First-principles data

Formula  Space group  Case  Theory  Result
PbLi<sub>2</sub>GeS<sub>4</sub>  No. 121  under uniaxial strain of +2.4% in the [001] direction, other dimensions fixed  LDA  energy relative to the unstrained structure 2.225 meV/atom; uniaxial stress (tension positive) 1.445 GPa
MgP<sub>2</sub>  No. 96  at T = 300 K  r²SCAN  lattice component of thermal conductivity (κ<sub>l</sub>) 11 W/m·K; lattice thermal conductivity without isotope scattering 11 W/m·K; lattice thermal conductivity at a grain size of 100 nm 4.9 W/m·K; phonon thermal diffusivity D<sub>ph</sub> 7.1 mm²/s; heat capacity at constant volume (C<sub>v</sub>) 1.53 MJ/(m³ K); heat-capacity-weighted anharmonic linewidth (% of frequency) 0.91
VPdSe<sub>5</sub>  No. 63  -  r²SCAN+rVV10  average QTAIM charge of Pd 0.21 e; average QTAIM charge of V 1.42 e; average QTAIM charge of Se -0.33 e
Sn<sub>2</sub>In<sub>2</sub>Mg<sub>5</sub>  No. 12  -  r²SCAN  elastic modulus c<sub>11</sub> 71.4 GPa; elastic modulus c<sub>12</sub> 29.5 GPa; elastic modulus c<sub>13</sub> 38.9 GPa; elastic modulus c<sub>22</sub> 74.4 GPa; elastic modulus c<sub>23</sub> 30.2 GPa; elastic modulus c<sub>33</sub> 67.4 GPa
C<sub>16</sub>H<sub>13</sub>Cl  No. 2  -  r²SCAN+rVV10 shifted to the HSE06 gap  E<sub>onset</sub> (direct absorption, α = 1/μm) 4.12 eV; calculated energy difference ΔE (absorption onset minus band gap) 0.11 eV; E<sub>onset</sub> (direct absorption, α = 10/μm) 4.19 eV; direct optical absorption coefficient α at λ = 589 nm 0.00 per μm; η<sub>max</sub> of an ideal 0.5 μm thick solar cell (direct transitions only) 0.0 %
Na<sub>4</sub>(SeO<sub>4</sub>)<sub>2</sub>·3H<sub>2</sub>O  No. 43  -  r²SCAN  V<sub>zz</sub> at the Se nucleus -1.11 ×10²¹ V/m²; Se quadrupolar asymmetry parameter η<sub>Q</sub> 0.92
In<sub>3</sub>IrMg<sub>3</sub>  No. 194  -  r²SCAN  elastic modulus c<sub>11</sub> 72.1 GPa; elastic modulus c<sub>12</sub> 29.9 GPa; elastic modulus c<sub>13</sub> 47.9 GPa; elastic modulus c<sub>33</sub> 127 GPa; elastic modulus c<sub>44</sub> 27.9 GPa
CuTlCsF<sub>6</sub>  No. 74  -  HSE  calculated energy gap 3.14 eV
FeSi-type AlPd  -  -  LDA  volume per atom 14.0 Å³ per atom
film of NiGe(101) on cubic LaAlO<sub>3</sub>(110)  -  -  r²SCAN+rVV10  shortest nearest-neighbor distance across the interface 1.90 Å; interface dipole barrier 0.52 eV
BiFeO(AsO4)  P-1  -  r²SCAN+U  avg. spin mag. moment per Fe (own + induced) 4 Bohr magnetons
4H-SiC  No. 186  Ga<sub>Si</sub>–Mg<sub>Si</sub> pair  HSE  E<sub>b</sub> (positive if bound) for Fermi level at the valence band maximum 0.19 eV; E<sub>b</sub> (positive if bound) for Fermi level in the middle of the gap -0.71 eV; E<sub>b</sub> (positive if bound) for Fermi level at the conduction band minimum -1.01 eV; E<sub>b</sub> (positive if bound) for neutral pair from neutral constituents 0.51 eV